{"compound": "rhombohedral yttrium nickel cadmium nitride (Y3Ni3Cd2N2)", "space_group": "R-3m", "method": "PET-OMat-S (machine-learned potential)", "unit-cell volume (hexagonal axes, 60 atoms) [Å³]": 1015, "volume per atom [Å³]": 16.92}
{"compound": "Ga2SeS", "space_group": "P-6m2", "method": "PBE+D4", "unit-cell volume [Å³]": 181.2, "number of formula units Z": 2, "volume per atom [Å³]": 22.65}
{"compound": "δ-WC", "method": "SCAN", "unit-cell volume [Å³]": 20.54, "number of atoms in the cell": 2}
{"compound": "HgCdS2", "space_group": "R3m", "method": "DFT-LDA", "unit-cell volume (hexagonal axes) [Å³]": 290.8, "number of formula units Z": 3}
{"compound": "Ra2ZnP2", "space_group": "Ibam", "method": "r²SCAN+rVV10", "unit-cell volume (20 atoms) [Å³]": 604.8}
{"compound": "trigonal B4 Fe3 Gd1 O12", "space_group": "P3_121", "method": "r²SCAN+U", "unit-cell volume [Å³]": 601.8, "number of formula units Z": 3}
{"compound": "monoclinic silver copper antimonide (Ag5CuSb2)", "space_group": "Pm", "method": "PBE+D3(BJ)", "unit-cell volume [Å³]": 146.6, "number of formula units Z": 1}
{"compound": "Zn3Be8InTe12", "space_group": "P1", "method": "r²SCANh", "unit-cell volume [Å³]": 1200, "number of atoms in the cell": 48, "volume per atom [Å³]": 25.00}
{"compound": "orthorhombic strontium hafnium oxide (Sr2HfO4)", "space_group": "Pbam", "method": "PET-OMAD-S (machine-learned potential)", "unit-cell volume [Å³]": 203.4, "number of formula units Z": 2, "volume per atom [Å³]": 14.53}
{"compound": "monoclinic potassium titanium oxide (K2Ti4O9)", "space_group": "C2/m", "method": "r²SCAN+U", "unit-cell volume [Å³]": 1178, "number of atoms in the cell": 90}
{"compound": "orthorhombic intermetallic BaAg3In3", "space_group": "Pmmn", "method": "r²SCAN+rVV10", "unit-cell volume [Å³]": 338.5, "number of formula units Z": 2}
{"compound": "cubic intermetallic CaRhCu4", "space_group": "F-43m", "method": "DFT (PBEsol)", "unit-cell volume (Z = 4) [Å³]": 331.7}
{"compound": "tetragonal potassium vanadium oxide (K3VO4)", "space_group": "I-42m", "method": "r²SCAN+rVV10", "unit-cell volume (Z = 2) [Å³]": 289.8}
{"compound": "orthorhombic intermetallic RbFe12Co14Ga4", "space_group": "Cmcm", "method": "r2SCAN meta-GGA", "unit-cell volume [Å³]": 1676, "number of atoms in the cell": 124}
{"compound": "monoclinic potassium thallium selenide (KTlSe)", "space_group": "P2_1/m", "method": "HSE06 hybrid DFT", "unit-cell volume (6 atoms) [Å³]": 215.6}
{"compound": "zinc-blende HgSe", "space_group": "F-43m", "method": "vdW-DF-cx", "unit-cell volume (8 atoms) [Å³]": 234.2, "volume per atom [Å³]": 29.28}